Simulation summary

PET-OMAD-S+D3(BJ) (machine-learned potential) predicts that Ag$_{4}$LiNaK$_{2}$I$_{8}$ in No. 16 has a unit cell volume (16 atoms) of 504.6 Å³.
DFT (r2SCAN) predicts that Sr2Pd3AgGe4 in P-4m2 has a unit cell volume of 201.8 Å³, a number of formula units Z of 1 and a volume per atom of 20.18 Å³.
hybrid DFT (HSE06) gives LiRh6Si4 in P-6m2 a unit cell volume (Z = 1) of 151.4 Å³.
DFT (r2SCAN) predicts that CaCd$_{3}$O$_{4}$ in No. 65 has a unit cell volume of 213.1 Å³ and a number of formula units Z of 2.
DFT (r2SCAN) predicts that Zn4Si3GeN8 in P1 has a unit cell volume of 177.4 Å³ and a number of atoms in the cell of 16.
r2SCAN+U gives pyroxene NaGe$_{2}$VO$_{6}$ a unit cell volume of 463.2 Å³, a number of atoms in the cell of 40 and a volume per atom of 11.58 Å³.
DFT-PBEsol predicts that NbLiSe$_{3}$ in No. 12 has a unit cell volume (Z = 4) of 423.1 Å³.
r2SCAN+rVV10 gives cesium azide in No. 12 a unit cell volume of 159.8 Å³ and a number of atoms in the cell of 8.
PBEsol+D3(BJ) predicts that In4Al2PSb5 in P3m1 has a unit cell volume (12 atoms) of 362.1 Å³ and a volume per atom of 30.17 Å³.
DFT (r2SCAN) predicts that ZnCa in No. 166 has a unit cell volume (hexagonal axes, 12 atoms) of 347.4 Å³.
DFT-PBEsol gives SnSi$_{2}$CGe$_{2}$ in No. 156 a unit cell volume (Z = 2) of 227.8 Å³.
DFT-PBE predicts that FeMgO$_{2}$ in No. 166 has a unit cell volume (hexagonal axes, 12 atoms) of 116.9 Å³.
BEEF-vdW gives InScLiCa in No. 216 a unit cell volume of 403.5 Å³ and a number of formula units Z of 4.
GFN1-xTB (tight binding) gives Ga$_{4}$InAlP$_{4}$As$_{2}$ in No. 8 a unit cell volume of 550.0 Å³ and a number of formula units Z of 2.
DFT (r2SCAN) predicts that Zr5AgIn4 in P4/mmm has a unit cell volume of 214.7 Å³ and a number of atoms in the cell of 10.
hybrid DFT (HSE06) predicts that GaNi$_{2}$Ag in No. 123 has a unit cell volume (4 atoms) of 51.66 Å³.
GFN1-xTB (tight binding) predicts that SiGe$_{2}$ in No. 20 has a unit cell volume (Z = 8) of 519.3 Å³ and a volume per atom of 21.64 Å³.
DFT (r2SCAN) gives Hf5Re4In in P4/mmm a unit cell volume (Z = 1) of 183.0 Å³ and a volume per atom of 18.30 Å³.
DFT-PBEsol gives La4Zr3TiSi4 in I-42m a unit cell volume of 561.3 Å³ and a number of formula units Z of 2.
PET-OMat-S (machine-learned potential) gives GaIr$_{2}$TiLa in No. 119 a unit cell volume of 195.8 Å³ and a number of formula units Z of 2.
HSE06+D3 gives marcasite-type iron diselenide in No. 58 a unit cell volume (6 atoms) of 94.92 Å³.
BEEF-vdW gives BaOs4B4 in P42/n a unit cell volume (Z = 2) of 242.8 Å³.
DFT (r2SCAN) gives Sn$_{3}$ZnNi$_{4}$La$_{2}$ in No. 115 a unit cell volume (Z = 1) of 196.3 Å³.
DFT (LDA) gives CuIr$_{5}$ in No. 123 a unit cell volume (6 atoms) of 80.24 Å³.
DFT (r2SCAN) predicts that Y2HfO5 in Cmcm has a unit cell volume of 493.5 Å³, a number of atoms in the cell of 32 and a volume per atom of 15.42 Å³.
DFT (LDA) predicts that AlBiSc$_{2}$O$_{6}$ in No. 146 has a unit cell volume (hexagonal axes, 30 atoms) of 346.4 Å³.
vdW-DF2 predicts that GaIrHfMg in No. 216 has a unit cell volume of 289.6 Å³, a number of atoms in the cell of 16 and a volume per atom of 18.10 Å³.
optB88-vdW predicts that Ti$_{2}$VZrSi$_{4}$ in No. 65 has a unit cell volume of 247.7 Å³, a number of formula units Z of 2 and a volume per atom of 15.48 Å³.
DFT (r2SCAN) gives Sr3Ga2O6 in I4/mmm a unit cell volume (Z = 2) of 301.2 Å³ and a volume per atom of 13.69 Å³.
DFT (r2SCAN) predicts that HfCa$_{4}$N$_{4}$ in No. 2 has a unit cell volume (18 atoms) of 301.7 Å³.
MACE-MPA-0 (machine-learned potential) predicts that PuOs2Si2 in I4/mmm has a unit cell volume of 171.8 Å³ and a number of atoms in the cell of 10.
DFT-PBE gives Al$_{4}$Li$_{8}$As in No. 160 a unit cell volume (hexagonal axes) of 656.8 Å³ and a number of formula units Z of 3.